We ran DFT-r2SCAN on RhNi2Ba (R3m) and found that its net magnetic moment μ is 0.0 μ_B/atom.

We ran DFT-HSE06 on CdCa3O4 (Imm2) and found that its calculated smallest valence-to-conduction band separation at the same k-point is 3.72 eV.

We ran PBEsol+DMFT on WNb3S7Te (Pm) (-2.4% biaxial strain in the (001) plane) and found that its long-time d-shell moment in the paramagnet (maximum over sites) is 0.205 μ_B, its instantaneous d-shell moment (maximum over sites) is 1.690 μ_B and its quasiparticle mass enhancement factor m*/mb is 1.109.

We ran r2SCAN+U on K2AcPu3O12 (C2/m) and found that its E_above_hull is 71 meV per atom and its crystallographic density Dx is 6.63 g cm⁻³.

We ran DFT-r2SCAN on pyrochlore Pt2Nd2O7 and found that its effective mass of electrons is 1.00 m_0.

When Mn3NiPd12 (P4/mmm) is calculated with DFT-r2SCAN, the ωp is 5.34 eV, the vF,rms is 4.29 ×10⁵ m/s, the figure of merit ρ0λ is 10.1 ×10⁻¹⁶ Ω m², the minimum unscreened plasma frequency is 5.18 eV, the ωp,max is 5.42 eV and the ρλ along the most favorable axis is 9.61 ×10⁻¹⁶ Ω m².

We ran HSE06+D3 on BaPo (Fm-3m) and found that its formation energy from the elements is -1.8 eV/atom.

We ran PBEsol + SOC on Au3Rb2 (Immm) and found that its a-axis resistivity at 300 K is 14 uOhm cm, its 300 K resistivity in the b direction is 10 uOhm cm and its c-axis resistivity at 300 K is 63 uOhm cm.

When TiFeSr3O7 (I4mm) is calculated with r2SCAN+U (remark: the magnetic order is undecided), the largest atomic magnetic moment is 3.49 μ_B, the μ0M is 0.31 T, the magnitude of the spin polarization at the Fermi level is 100 % and the energy change from FM to the most stable non-FM ordering is 0.0 meV per magnetic atom.

We ran DFT-r2SCAN on a (100)-oriented AlAu2 surface (Pnnm) (terminated by half a layer of Au, with half a layer of Au and Au beneath) and found that its outward relaxation of surface Au atoms relative to the slab center is -0.50 Å.

When dilute-limit Sc incorporation in fluorite-type cobalt disilicide is calculated with DFT-r2SCAN (remark: it replaces Si), the solution energy at the solubility limit is 2.15 eV and the volume difference relative to the pure host is 10.0 Å³ per solute atom.

We ran DFT-HSE06 on SnIn2S (I-42d) and found that its atomic volume is 31 Å³/atom.

When Ga4Zn2Ta (I4/mmm) is calculated with DFT-r2SCAN, the calculated band gap including spin-orbit coupling is 0.00 eV.

When zirconium at the lanthanum position (Zr_La) in ZnLa2BaO5 (I4/mcm) (growth conditions giving the lowest defect formation energy) is calculated with r2SCAN with HSE06 band edges (remark: further charges may be stable), the formation energy at the VBM for charge state +1 is -0.79 eV, the formation energy at the VBM for charge state 0 is 3.16 eV and the formation energy at the VBM for charge state -1 is 8.06 eV.

We ran DFT-r2SCAN on TiNb4Rh5 (P4/mmm) and found that its 450 nm reflectance is 58 %, its 550 nm reflectance is 61 %, its 633 nm reflectance is 62 % and its 650 nm reflectance is 62 %.

When CeLa2Tl3S6 (C2/m) is calculated with r2SCAN+rVV10, the electron occupation of the 5d subshell per cerium atom is 1.7, the electron occupation of the 4f subshell per cerium atom is 1.2, the cerium 4f band centre (filled states only, valence band top at zero) is -0.28 eV, the electron occupation of the 3p subshell per sulfur atom is 4.6 and the sulfur 3p band centre (filled states only, valence band top at zero) is -3.08 eV.